Computed values

Calculations on SrTiO₃(110)/HgCdTe₂(100) [zincblende (110)] with r2SCAN+rVV10 with HSE06 band edges yield a valence-band offset (SrTiO₃ minus HgCdTe₂) of -2.51 eV and a conduction-band offset (SrTiO₃ minus HgCdTe₂) of 0.394 eV.
With LAK, we obtain for ordered SrCuSn₀.₅Ge₁.₅ (space group Amm2) an electronic density of states near the Fermi level (within about 0.2 eV) of 0.324 states/eV per atom.
Calculations on Ni₇AlAs₂ (space group I4/mmm) with r2SCAN yield a formation enthalpy of -0.31 eV per atom.
With r2SCAN, we obtain for Y5Ni2Au2 (space group Cmce) an EFG tensor eigenvalue Vzz for Ni of -1.03 ×10²¹ V/m², a quadrupole asymmetry parameter for nickel of 0.08, an absolute value of the nuclear quadrupole coupling constant of nickel of 4.05 MHz and a frequency of the uppermost Ni NQR line of 2.03 MHz.
Calculations on Ag3LaGa2O6 (space group C2/m) (+1% uniaxial strain along [100]) with PET-OMat-S (machine-learned potential) yield a strain-induced change in total energy of 0.565 meV/atom and a uniaxial stress (tension positive) of 1.246 GPa.
Calculations on Rh substituting for Co in CoCuO3 (space group R-3) (1 in 8) with r2SCAN (remark: doubtful: the cells may be in different spin or electronic states, so their differences needn't come from the stated change) yield a total spin magnetic moment of the cell of 15.96 Bohr magnetons.
With r2SCAN, we obtain for 6H-perovskite Ba₃YIr₂O₉ an average phonon frequency of 292 cm-1, a Debye temperature from the mean phonon frequency of 561 K, a width of the largest phonon bandgap of 124 cm-1, a phonon zero-point energy EZP of 54.3 meV/atom and a specific heat at constant volume at 298 K of 0.298 kJ/(kg K).
Calculations on LaSc₃Fe (space group Pm3̄m) with r2SCAN yield an absorption cross section per particle volume (C_abs/V) for a small sphere immersed in water, 400 to 700 nm of 15 μm²/μm³ and an absorption cross section per particle volume (C_abs/V) for a small sphere immersed in water, 700 to 1350 nm of 5.9 μm²/μm³.
With HSE06, we obtain for the Al_Zr–Fᵢ complex in monoclinic zirconia (remark: Al_Zr–F_i can rearrange into a lower defect; shallow levels aren't counted) a most negative thermodynamically stable charge state of -2 e.
Calculations on Fm-3m CaF2(110) on Ia-3 Y2O3(110) with r2SCAN+rVV10 with HSE06 band edges yield a valence-band offset (CaF₂ minus Y₂O₃) of -2.95 eV and a conduction-band offset (CaF₂ minus Y₂O₃) of 0.865 eV.
Calculations on KGaTi₂O₆ (space group C2/c) with r2SCAN yield a formation enthalpy of -2.81 eV per atom.
Calculations on TaV₅Sn₂ (space group P4̄m2) with r2SCAN yield an electron occupation of the 5d subshell per tantalum atom of 4.2, a Ta 5d-band center vs. EF (occupied states) of -2.05 eV, an electron occupation of the 3d subshell per vanadium atom of 4.0, a V 3d-band center vs. EF (occupied states) of -1.44 eV, an electron occupation of the 5s subshell per tin atom of 1.3 and a Sn 5s-band center vs. EF (occupied states) of -8.56 eV.